Sr3Ga2O6 (I4/mmm), electrons as charge carriers / HSE06 with spin–orbit coupling / thermopower at 300 K for a doping level of 1e+18 cm⁻³ -388 μV/K / thermopower at 300 K for a doping level of 1e+19 cm⁻³ -200 μV/K / thermopower at 300 K for a doping level of 1e+20 cm⁻³ -67 μV/K
MgHgS2 (Cm), electrons / HSE06 with spin–orbit coupling / (S²σ/τ)_max at T = 300 K 1.8 ×10¹⁰ W/(m K² s) / (S²σ/τ)_max at T = 600 K 5.0 ×10¹⁰ W/(m K² s) / (S²σ/τ)_max at T = 900 K 9.0 ×10¹⁰ W/(m K² s)
BSe (Fmm2), 2D form, 4 monolayers / HSE06+D3 / cleaving energy 0.22 J/m^2
VCuPd2 (I-4m2) / PBEsol / cell volume per atom 13.4 Å³/atom
amorphous 25.2La2O3–18.7Sc2O3–33.1TiO2–23ZrO2 (mol%) / r2SCAN+rVV10 (remark: a learned potential made the glass) / harmonic phonon specific heat at 500 K 0.538 J/g·K / harmonic phonon specific heat at 600 K 0.554 J/g·K
V3Pd (Pm-3m) / PET-OMat-S (machine-learned potential) / wavenumber of the lowest-lying optical phonon at the Brillouin zone centre (negative if imaginary) 138.6 cm⁻¹
Ti3TaAl2C2 (P3m1) / r²SCAN / wavenumber of the lowest-lying optical phonon at the Brillouin zone centre (negative if imaginary) 87.60 cm⁻¹
Rb2VCl3F (Immm) / PBEsol (remark: not the ground state) / ΔHf -1.89 eV per atom
MgCrCl6 (R-3) / PBEsol / a 5.975 angstrom / cell length c 16.09 angstrom / mass density 2.894 g cm⁻³ / average distance from each atom to its closest neighbor 2.306 angstrom
MgFe4Rh5 (P4/mmm) / r²SCAN / unscreened Drude plasma frequency ħω_p 4.68 eV / minimum unscreened ħω_p over polarizations 3.52 eV / αs (opaque sample) 41 % / visible light transmittance of a 10 nm film 14 % / width of the hyperbolic region 0.00 eV / mean interband ε″ (800–2500 nm) 24
Ba3U2PuO9 (C2/m) / r2SCAN+U / n(Ba 5p) per atom summed over filled states 5.9 / barium 5p band centre (filled states only, valence band top at zero) -14.65 eV / n(U 6d) per atom summed over filled states 1.6 / uranium 6d band centre (filled states only, valence band top at zero) -5.96 eV / n(U 5f) per atom summed over filled states 2.7 / uranium 5f band centre (filled states only, valence band top at zero) -2.94 eV
Ca3PtIn3Sn2 (P-62m) / r²SCAN / real relative permittivity (n² − k²) at 633 nm -0.70 / Im(ε) at 633 nm 28
Ti5GaAl4 (P4/mmm) / r²SCAN / L* (CIELAB colour) 75 / CIELAB a* 0.00 / CIELAB b* 0.00 / C* (CIELAB color) 0.00
Y2CdGe2 (P4/mbm) / HSE06 with spin–orbit coupling / Seebeck coefficient S of the undoped material at 300 K -1 μV/K / Seebeck coefficient S of the undoped material at 600 K 1 μV/K / Seebeck coefficient S of the undoped material at 900 K 4 μV/K
LaYCN2O2 (P3m1) / PBEsol / bulk modulus K 116 GPa
TlHg5Cl11 (C2/m) / r2SCAN+rVV10 / chlorine 3p band centre (filled states only, valence band top at zero) -1.74 eV
ScHf3N5 (P6_3/mmc) / r²SCAN / cell volume per atom 13.5 Å³/atom
Mg(HSeO3)2 (P2_1/c) / r²SCAN / slope of Eg versus pressure -31.7 meV/GPa / calculated change in band gap per unit volumetric strain 1.32 eV / calculated derivative of the smallest direct gap with respect to ln V 1.34 eV / hydrostatic bulk modulus 41.6 GPa
TiNiIrZn (F-43m) / r²SCAN / volume-specific absorption cross-section σ_abs/V of a small sphere in H₂O (400–700 nm) 10 μm²/μm³ / volume-specific absorption cross-section σ_abs/V of a small sphere in H₂O (700–1350 nm) 6.0 μm²/μm³
RbKAlF5 (Pmmm) / HSE06 / a 3.738 angstrom / b-axis length 5.965 angstrom / cell length c 6.296 angstrom
CsCuPu2S4 (Cmcm) / r²SCAN / energy above the convex hull 0.0 meV per atom / crystal binding energy relative to isolated atoms 4.61 eV per atom / mass density 6.62 g cm⁻³ / formation enthalpy with spin-orbit coupling -1.710 eV per atom
MgSc5Ti13N20 (P1), wavelength: 633, thickness: 10 / r2SCAN, for the best-conducting or the mean polarisation (remark: above a zero of ε1 at 1.86 eV that is too damped to count) / first plasmon energy Ep (best-conducting or mean polarisation) 12.44 eV
Hf2RuAu6 (C2/m) / r²SCAN / N_5d(EF) of Hf in states/(eV·Hf atom) 0.60 / N_4d(EF) of Ru in states/(eV·Ru atom) 0.53 / N_5d(EF) of Au in states/(eV·Au atom) 0.080
Ga(010)/Si-terminated La2SiO5(010) stack / r2SCAN+rVV10 / interfacial distance 1.66 angstrom